formula & space group & functional & result \\
\hline
Co2 Mn1 Pb1 & Fm-3m & r2SCAN & volume of the conventional unit cell (16 atoms) 224.6 Å³; volume per atom 14.04 Å³ \\
N2 Sc1 Ti2 & Immm & PBEsol & cell volume (Z = 2) 120.7 Å³ \\
Hf1 O4 V1 & P2₁/c & PBEsol & cell volume V (24 atoms) 246.0 Å³ \\
Hf2MnB2 & P4/mbm & r2SCAN & cell volume V 122.9 Å³; number of formula units Z 2; volume per atom 12.29 Å³ \\
Hg4SeS3 & Pmn21 & HSEsol & cell volume V 413.3 Å³; number of formula units Z 2 \\
Ca2CdAsSb & Cmc21 & SCAN+rVV10 & unit-cell volume (20 atoms) 550.3 Å³; volume per atom 27.51 Å³ \\
SnNb2O7 & P21/c & r2SCAN+rVV10 & cell volume 954.4 Å³; number of formula units Z 8 \\
Bi1 Ge2 Sb1 Te5 & Cm & PET-OMat-S (machine-learned potential) & cell volume 599.5 Å³; number of formula units Z 2; volume per atom 33.31 Å³ \\
Be2 H6 Mg1 & C2 & HSE06 & unit-cell volume (18 atoms) 168.8 Å³ \\
Cd1 La1 Pb1 & P6₃mc & r2SCAN & unit-cell volume 173.6 Å³; number of formula units Z 2 \\
ordered Cs₀.₅Rb₀.₅Sc₃In₃NO₂F₂₀ & Pm & r2SCAN & cell volume (60 atoms) 828.0 Å³ \\
Cu1 Ir3 & P4/mmm & r2SCAN+SOC & unit cell volume (4 atoms) 54.55 Å³; volume per atom 13.64 Å³ \\
Pb2CdSn3Se6 & C2/m & HSE06 & unit cell volume 663.6 Å³; number of formula units Z 2 \\
Ag1 S1 Sb1 & Pnma & PBEsol & unit cell volume (Z = 4) 313.0 Å³ \\
Al2 S5 Zr1 & I4₁/amd & r2SCAN+rVV10 & unit cell volume 2600 Å³; number of atoms in the cell 128; volume per atom 20.31 Å³ \\
C2 Mo1 Ta1 & R3m & r2SCAN & unit cell volume (hexagonal axes, 12 atoms) 130.0 Å³ \\
Fe1 Ga1 S7 Tb3 & P6₃ & r2SCAN & unit-cell volume (Z = 2) 494.9 Å³; volume per atom 20.62 Å³ \\
Ge2 Lu1 Ni2 & I4/mmm & PBEsol & unit cell volume (10 atoms) 151.7 Å³; volume per atom 15.17 Å³ \\
C₁₂H₁₀Cl₃NO₃S & P2₁/m & r2SCAN+rVV10 & volume of the unit cell 683.4 Å³; number of atoms in the cell 60; volume per atom 11.39 Å³ \\
S1 Sn1 & Pnma & PET-MAD-S 1.6 (machine-learned potential) & unit cell volume (8 atoms) 202.5 Å³ \\
zinc-blende ZnSe & - & PET-MAD-S 1.6 (machine-learned potential) & unit cell volume 181.9 Å³; number of formula units Z 4 \\
Cu2 O4 Sr1 & Pmna & PET-OMAD-S (machine-learned potential) & conventional cell volume (Z = 2) 190.2 Å³ \\
Co2 Hf1 Si2 & I4/mmm & r2SCAN & volume of the conventional unit cell (Z = 2) 130.7 Å³ \\
CaWSeO3 & P1 & PET-OMAD-S (machine-learned potential) & unit-cell volume (12 atoms) 202.5 Å³; volume per atom 16.87 Å³ \\
Ag1 Al1 Ga5 Hf4 Zn1 & P-1 & PBEsol & volume of the conventional unit cell 200.1 Å³; number of atoms in the cell 12; volume per atom 16.67 Å³ \\
Sn2GeSiO8 & Cmm2 & SevenNet-l3i5 (machine-learned potential) & cell volume (24 atoms) 255.6 Å³; volume per atom 10.65 Å³ \\
Bi2 O1 Sr4 & I4mm & r2SCAN & unit cell volume 445.0 Å³; number of formula units Z 2 \\
Ti2CS & P63/mmc & PBE0 & volume of the unit cell 97.52 Å³; number of atoms in the cell 8 \\
GaGe & F-43m & LDA & cell volume V (8 atoms) 181.4 Å³; volume per atom 22.68 Å³ \\
Cd4 Se1 Sn2 Te5 & P3m1 & r2SCAN & cell volume V 342.4 Å³; number of formula units Z 1 \\
ZrWO5 & C2/m & r2SCAN+rVV10 & unit cell volume (Z = 4) 398.2 Å³; volume per atom 14.22 Å³ \\
wurtzite GaP & - & PBE & cell volume V 83.41 Å³; number of formula units Z 2 \\